[PBEsol+DMFT] NbPt2Se4Te2 (C2/m), on the lattice of VPt2Se4Te2: maximum dynamically screened moment of a d shell in the paramagnetic state = 0.738 Bohr magnetons, instantaneous d-shell moment (maximum over sites) = 1.819 Bohr magnetons, m*/m_band = 1.421
[PBEsol+DMFT] orthorhombic AgO₂Pd (Pmmm, no. 47): maximum dynamically screened moment of a d shell in the paramagnetic state = 0.000 Bohr magnetons, instantaneous d-shell moment (maximum over sites) = 0.867 Bohr magnetons, m*/m_band = 1.015
[PBEsol+DMFT] γ-MoNi₃: maximum dynamically screened moment of a d shell in the paramagnetic state = 0.148 Bohr magnetons, instantaneous d-shell moment (maximum over sites) = 1.794 Bohr magnetons, m*/m_band = 1.341
[PBEsol+DMFT] rhombohedral Ag₃Al₃Co(112̄0) (R3m, no. 160), t_film = 4.3 Å: maximum dynamically screened moment of a d shell in the paramagnetic state = 1.183 Bohr magnetons, instantaneous d-shell moment (maximum over sites) = 1.676 Bohr magnetons, m*/m_band = 2.873
[PBEsol+DMFT] cubic AgSnTi (F4̄3m, no. 216) (remark: not the ground state): maximum dynamically screened moment of a d shell in the paramagnetic state = 0.660 Bohr magnetons, instantaneous d-shell moment (maximum over sites) = 1.788 Bohr magnetons, m*/m_band = 1.524
[PBEsol+DMFT] tetragonal Cs₂H₄Pd (P4₂/mnm, no. 136): maximum dynamically screened moment of a d shell in the paramagnetic state = 0.008 Bohr magnetons, instantaneous d-shell moment (maximum over sites) = 0.658 Bohr magnetons
[PBEsol+DMFT] orthorhombic CoNiPd (Imm2, no. 44): maximum dynamically screened moment of a d shell in the paramagnetic state = 1.680 Bohr magnetons, instantaneous d-shell moment (maximum over sites) = 1.903 Bohr magnetons
[PBEsol+DMFT] rhombohedral C₃HfSiTi₃ (R3m, no. 160), +0.5% axial strain in the [0001] direction: maximum dynamically screened moment of a d shell in the paramagnetic state = 0.065 Bohr magnetons, instantaneous d-shell moment (maximum over sites) = 1.532 Bohr magnetons, m*/m_band = 1.080
[PBEsol+DMFT] monoclinic Co₂Lu₄Sn₅ (C2/m, no. 12): maximum dynamically screened moment of a d shell in the paramagnetic state = 0.263 Bohr magnetons, instantaneous d-shell moment (maximum over sites) = 1.392 Bohr magnetons, m*/m_band = 1.255
[PBEsol+DMFT] FeZn2Al6 (P-62m), -0.5% biaxial strain in the (0001) plane: maximum dynamically screened moment of a d shell in the paramagnetic state = 0.146 Bohr magnetons, instantaneous d-shell moment (maximum over sites) = 1.609 Bohr magnetons, m*/m_band = 1.094
[PBEsol+DMFT] tetragonal MnO₆SnSr₂ (I4/m, no. 87), using the Sr₂TiSnO₆ cell parameters: maximum dynamically screened moment of a d shell in the paramagnetic state = 3.014 Bohr magnetons, instantaneous d-shell moment (maximum over sites) = 3.210 Bohr magnetons
[PBEsol+DMFT] A15 AuTi₃: maximum dynamically screened moment of a d shell in the paramagnetic state = 0.210 Bohr magnetons, instantaneous d-shell moment (maximum over sites) = 1.665 Bohr magnetons, m*/m_band = 1.223